We ran r2SCAN+rVV10 on tetragonal MgHgGeS$_4$ (I$\bar{4}$, tetragonal) and found that its energy of formation is -0.70 eV/atom.
When tetragonal LaCo$_9$In$_2$ (P4/mbm, tetragonal) is calculated with GGA-PBE, the energy of formation is -0.02 eV/atom.
We ran r²SCAN on hexagonal Cs$_2$Mo$_3$O$_9$(SeO$_3$) (P6$_3$, hexagonal) and found that its energy of formation is -2.00 eV/atom.
When cubic ZrIr$_2$ (Fd$\bar{3}$m, cubic) is calculated with r²SCAN, the energy of formation is -0.74 eV/atom.
When BeThO3 (P21) is calculated with r2SCAN+rVV10, the energy of formation is -3.52 eV/atom.
We ran GGA-PBE on tetragonal KLi$_2$BP$_2$ (I4/mmm, tetragonal) and found that its energy of formation is -0.49 eV/atom.
We ran r2SCAN+rVV10 on RbTa2AsS2 (P63/mmc) and found that its energy of formation is -1.08 eV/atom.
We ran r²SCAN on tetragonal Na$_3$Nb(O$_2$)$_4$ (I$\bar{4}$2m, tetragonal) and found that its energy of formation is -1.46 eV/atom.
When orthorhombic gallium oxide (Pmn2$_1$, orthorhombic) is calculated with r²SCAN, the energy of formation is -2.02 eV/atom. In experiments on Ga2O3 (C2/m), the formation enthalpy is -259.9 kcal/mol (298 K).
We ran GGA-PBE on SmBi2O4I (P4/mmm) and found that its energy of formation is -1.88 eV/atom.
When ZrReB (Pmma) is calculated with r²SCAN, the energy of formation is -0.51 eV/atom.
We ran r2SCAN+rVV10 on Zn3MnTe4 (P-43m) and found that its energy of formation is -0.53 eV/atom.